We ran r²SCAN+rVV10 on C30H40S2 in P-1 and found that its energy above hull is 72 meV/atom, its cohesive energy is 4.70 eV/atom and its density is 1.27 g/cm³.
We ran r²SCAN+U on NiS₃O₉ in Cc, No. 9 and found that its energy above hull is 43 meV/atom and its density is 2.75 g/cm³.
We ran r²SCAN+rVV10 on YInSe3 in P3m1 and found that its energy above hull is 29 meV/atom, its cohesive energy is 4.42 eV/atom and its density is 5.09 g/cm³.
We ran r²SCAN+U on SrLa₃Ti₄O₁₂ in P1, No. 1 and found that its energy above hull is 0.0 meV/atom and its density is 5.92 g/cm³.
We ran r²SCAN+rVV10 on K₂BiAlTe₄ in I-42m, No. 121 and found that its energy above hull is 60 meV/atom, its cohesive energy is 3.05 eV/atom, its density is 4.97 g/cm³ and its formation energy with spin-orbit coupling is -0.755 eV/atom.
We ran r²SCAN+rVV10 on PaH₃F₉ in Cc, No. 9 and found that its energy above hull is 88 meV/atom, its cohesive energy is 4.24 eV/atom, its density is 3.83 g/cm³ and its formation energy with spin-orbit coupling is -2.569 eV/atom.
We ran r²SCAN+rVV10 on LiAg₂CaBr₆ in P-1, No. 2 and found that its energy above hull is 40 meV/atom, its cohesive energy is 3.09 eV/atom and its density is 4.60 g/cm³.
When AgUCl6 in C2/m is calculated with r²SCAN+rVV10, the energy above hull is 11 meV/atom, the cohesive energy is 3.81 eV/atom, the density is 4.30 g/cm³ and the formation energy with spin-orbit coupling is -1.691 eV/atom.
When KRhH₂Cl₈ in P-1, No. 2 is calculated with r²SCAN+rVV10, the energy above hull is 75 meV/atom, the cohesive energy is 2.71 eV/atom and the density is 2.73 g/cm³.
When C₂₀H₂₆CoF₈N₄O₁₀ in P-1, No. 2 is calculated with r²SCAN+rVV10, the energy above hull is 250 meV/atom, the cohesive energy is 4.64 eV/atom and the density is 1.75 g/cm³.
When KLiYCl₅ in C2/c, No. 15 is calculated with r²SCAN+rVV10, the energy above hull is 38 meV/atom, the cohesive energy is 4.14 eV/atom and the density is 2.32 g/cm³.
We ran r²SCAN+rVV10 on TlIBr2 in R-3m and found that its energy above hull is 111 meV/atom, its cohesive energy is 2.12 eV/atom, its density is 4.59 g/cm³ and its formation energy with spin-orbit coupling is -0.391 eV/atom.